Task: estimate the DFT (r2SCAN) result for PdZn2 [C2/c, #15].
Answer: Pd 4d partial density of states at the Fermi level per eV per Pd atom 0.15 and Zn 3d partial density of states at the Fermi level per eV per Zn atom 0.005

Q: What does HSEsol give for Co2LiSi [Fm-3m, #225]?
A: The D(E) averaged from about 0.2 eV below to about 0.2 eV above EF is 0.235 states/eV per atom, the Fermi velocity averaged over the Fermi surface is 8.591 10⁵ m/s, the Hill-averaged shear modulus GH is 155.2 GPa, the Young's modulus (Voigt–Reuss–Hill average) is 374.1 GPa, the elastic stiffness coefficient c11 is 404.9 GPa and the elastic stiffness coefficient c12 is 115.0 GPa.

Q: What does DFT (r2SCAN) give for BaCa2MoN4 [Pbca]?
A: The ΔHf is -1.19 eV per atom.

Task: estimate the r2SCAN+rVV10 result for Ba3Sn2As4 [P21/c].
Answer: ratio of bulk to shear moduli (K/G) 1.66, longitudinal acoustic velocity 3.67 km/s, S-wave velocity VS 2.12 km/s, Debye velocity 2.36 km/s, Debye temperature θD 219 K and minimum lattice thermal conductivity 0.43 W m-1 K-1

Task: estimate the DFT (r2SCAN) result for CsLiTiS3 [Cmcm, #63].
Answer: atomic volume 24.1 Å3/atom

Q: What does rev-vdW-DF2 give for cinnabar-type HgSe [P3221] (+1.2% shear strain between [11-20] and [1-100])?
A: The absorption edge at α = 10 μm⁻¹ is 1.745 eV, the spectral reflectance at 589 nm is 49.10 %, the n at 589 nm is 4.894, the k (589 nm) is 1.929, the n at 193 nm is 1.189 and the k (193 nm) is 1.520.
Experiment gives unstrained HgSe (F-43m) a refractive index of 3.46 (at 589 nm).

Task: estimate the DFT (r2SCAN) result for HfCoZn3 [P2_1/m, #11].
Answer: width of the hyperbolic region 0.00 eV and mean imaginary dielectric constant ε₂ due to interband transitions at wavelengths of 800 to 2500 nm 46

Task: estimate the DFT (LDA) result for H4GeNBr3 [R3, #146] (remark: doubtful: it relaxed to a cell whose proportions differ from the given one's by over 8%).
Answer: harmonic average of the effective mass of holes over crystal directions 0.076 mₑ

Task: estimate the r2SCAN with HSE06 band edges result for an aluminum dopant on a hafnium site (Al_Hf) in CaHfTi2O7 [P-1, #2] (2i site at (0.5, 0.76, 0.97)).
Answer: (+2/+3) charge transition level above the VBM 1.03 eV, (+2/+3) charge transition level below the CBM 3.60 eV, (+1/+2) charge transition level above the VBM 1.23 eV, (+1/+2) charge transition level below the CBM 3.40 eV, (-1/+1) charge transition level above the VBM 1.35 eV and (-1/+1) charge transition level below the CBM 3.28 eV

Task: estimate the r2SCAN shifted to the HSE06 gap result for LiBi2TaS6 [R3, #146].
Answer: ordinary refractive index at 589 nm 4.44 and refractive index n in the crystallographic c direction at λ = 589 nm 3.86

Q: What does DFT (LDA) give for Ba2SH2 [I4/mmm, #139]?
A: The electron effective mass m* is 0.50 mₑ.

Q: What does DFT (r2SCAN) give for Ca2TiSn2O8 [C2/m, #12]?
A: The bulk modulus B0 is 125 GPa.

Task: estimate the DFT (r2SCAN) result for Ag3Cd2PuO6 [C2/m].
Answer: splitting between the top valence band and the next same-spin band 0.07 eV

Task: estimate the r2SCAN+rVV10 result for an orthorhombic HfSi2(010)/α-CdP2(100) stack.
Answer: shortest distance across the interface 2.73 Å

Task: estimate the DFT (r2SCAN) result for Sc2Ir5AlB2 [P4/mbm, #127].
Answer: imaginary part of the dielectric constant due to interband transitions at 3 eV 15 and imaginary part of the dielectric constant due to interband transitions at 5 eV 13

Q: What does PET-OMAD-S (machine-learned potential) give for Sr2PdAg [P4/mmm, #123]?
A: The bulk modulus B0 is 39 GPa.

Q: What does hybrid DFT (HSE06) give for an oxygen–silicon divacancy (V_O–V_Si) in sinoite (Si2N2O) (remark: v_O–v_Si(-4) may not be converged; v_Si(-4) may not be converged; v_Si can rearrange into a lower defect)?
A: The complex binding energy for (V_O-V_Si)′′′′ formed from V_O^{×} + V_Si′′′′ (energy released on pairing) is 1.45 eV.

Q: What does DFT (r2SCAN) give for TiNb3O6 [R-3, #148]?
A: The V_avg (vs. Li, lower cutoff 0.05 V) is 0.69 V, the specific capacity Q for Li at potentials ≥ 0.05 V is 719 mAh/g and the volume change on Li uptake down to 0.05 V is 58 %.

Task: estimate the PET-OMat-S+D3(BJ) (machine-learned potential) result for Al3BN2P2 [P-4m2, #115] ((001)-plane biaxial strain: +0.8%).
Answer: minimum optical phonon frequency ω_min at the Γ point (imaginary modes negative) 171.3 cm-1

Q: What does r2SCAN+rVV10 give for the (1 0 0) surface of CaBiS2F [P4/nmm, #129] (outermost layer CaBiS2F, subsurface CaBiS2F)?
A: The displacement of surface calcium atoms away from the middle of the slab is -0.45 Å, the displacement of surface bismuth atoms away from the middle of the slab is 0.01 Å and the displacement of surface fluorine atoms away from the middle of the slab is -0.08 Å.

Q: What does DFT (r2SCAN) give for Sc3CuGa3 [C2/m, #12]?
A: The CIELAB lightness L* is 75, the colour parameter a* is 0.00, the b* (CIELAB color) is 7 and the chroma C* is 7.

Q: What does hybrid DFT (HSE06) give for LiAc2NbO6 [P21/c]?
A: The calculated Eg^dir is 5.13 eV, the calculated band gap in the presence of spin-orbit coupling is 5.02 eV and the calculated lowest direct bandgap including spin-orbit interaction is 5.07 eV.

Q: What does r2SCAN+U+rVV10 give for CsCrH2F6 [C2/c, #15]?
A: The magnetization M is 0.30 Bohr magnetons per atom.

Q: What does GW (G0W0 from r2SCAN) give for BaNi2(PO4)2 [R-3]?
A: The renormalisation factor Z at the valence-band maximum is 0.73 and the quasiparticle renormalization factor Z at the CBM is 0.69.

Q: What does PET-OMat-S (machine-learned potential) give for Na4Cd2S2TeSe [Cm, #8]?
A: The bulk modulus B0 is 27 GPa.

Task: estimate the r2SCAN+rVV10 result for Cs2RbLaCl6 [C2/m].
Answer: magnitude of e²qQ/h at the Rb site 9.94 MHz, max. NQR freq. (Rb) 5.15 MHz, electric field gradient Vzz at La -2.02 ×10²¹ V/m², EFG asymmetry (La) 0.09, magnitude of e²qQ/h at the La site 10.1 MHz and max. NQR freq. (La) 2.15 MHz

Q: What does r2SCAN+rVV10 give for La6GeAs2Se3 [C2/m, #12]?
A: The width of the hyperbolic region is 0.00 eV and the mean imaginary dielectric constant ε₂ due to interband transitions at wavelengths of 800 to 2500 nm is 2.2.

Q: What does r2SCAN + SOC give for Li5Pt2H9 [I4/mcm] (remark: The undoped crystal's own electrons and holes change the coefficient by 10 μV/K or more up to 10¹⁹ per cm³ at 300 K, up to 10²⁰ at 600 K and up to 10²⁰ at 900 K, and the second set's often at heavier doping and lower temperature too. Those values, of which some even have their sign reversed, hang on the gap, and on giving electrons and holes the same relaxation time. r2SCAN usually makes a gap too narrow. HSE06 gives these bands a gap of 0.78 eV)?
A: The undoped electrical conductivity over relaxation time along the a axis at 300 K is 0.053 ×10¹⁸ per Ω m s, the undoped electrical conductivity over relaxation time along the a axis at 600 K is 0.69 ×10¹⁸ per Ω m s, the undoped electrical conductivity over relaxation time along the a axis at 900 K is 2.0 ×10¹⁸ per Ω m s, the c-axis electrical conductivity per relaxation time σ/τ of the undoped material at 300 K is 0.11 ×10¹⁸ per Ω m s, the c-axis electrical conductivity per relaxation time σ/τ of the undoped material at 600 K is 1.3 ×10¹⁸ per Ω m s and the c-axis electrical conductivity per relaxation time σ/τ of the undoped material at 900 K is 3.7 ×10¹⁸ per Ω m s.

Task: estimate the DFT (r2SCAN) result for Y2Ni3B6 [Cmmm, #65].
Answer: ΔHf -0.61 eV per atom

Q: What does DFT (r2SCAN) give for Sr3ZrTiRuO9 [Amm2]?
A: The D(E) averaged from about 0.4 eV below to about 0.4 eV above EF is 0.120 states/eV per atom, the spin polarisation in the vicinity of the Fermi level is -92.17 % and the largest on-site spin moment is 1.250 Bohr magnetons.

Q: What does r2SCAN+rVV10 give for a cubic GaP(110)/monoclinic AlNbO4(20-1) stack?
A: The interface separation energy is 0.368 J/m2, the shortest distance across the interface is 2.07 Å and the potential step due to the interface dipole is 0.760 eV.

Q: What does r2SCAN+rVV10 give for Li3TlTiS4 [P-43m, #215]?
A: The energy above the ground-state hull is 75 meV atom⁻¹, the E_coh is 4.01 eV per atom, the crystallographic density Dx is 2.97 g/cm³ and the formation enthalpy with spin-orbit coupling is -1.276 eV per atom.